Crystal & Symmetry & Theory & Result \\
\hline
Cr2TaMoC4 & Pmm2 & r2SCAN & volume of the conventional unit cell (Z = 1) 77.31 Å³; volume per atom 9.664 Å³ \\
CuSeO4 (copper selenate) & P2_1/m & r2SCAN & volume of the unit cell 146.3 Å³; number of formula units Z 2; volume per atom 12.19 Å³ \\
In2SbBi & P4mm & PBE+D3(BJ) & unit cell volume 114.3 Å³; number of formula units Z 1 \\
LiAg3O2 & Ibam & PBE & unit cell volume (24 atoms) 348.4 Å³ \\